{"formula": "TeO2", "sg": "P2_12_12_1", "xc": "r2SCAN+rVV10", "net moment [μB per atom]": 0.00}
{"formula": "Ga3AlO6", "sg": "R-3", "case": "at 600 K", "xc": "r²SCAN", "cubic forces at classical thermal displacements percent of harmonic": 17, "four phonon percent of heat carrying phonons scattering": 8, "tunnelling percent of conductivity": 17}
{"formula": "SrMg2InSn", "sg": "I4mm", "xc": "HSE", "energy of formation [eV per atom]": -0.43}
{"formula": "La3Cu4", "sg": "Cmcm", "xc": "r²SCAN", "absorption of a small sphere in water (400 to 700 nm) [μm²/μm³]": 22, "absorption of a small sphere in water (700 to 1350 nm) [μm²/μm³]": 4.0}